DFT results

1. Bi2Ru2O7 pyrochlore, migration of the O vacancy, path: the easiest: r2SCAN on a learned potential's paths migration barrier E_m 3.20 eV